- orthorhombic ScAuOSe [Cmme]: MACE-MPA-0 (machine-learned potential) softest optical mode frequency at q = 0 (negative if unstable) 22.24 cm^-1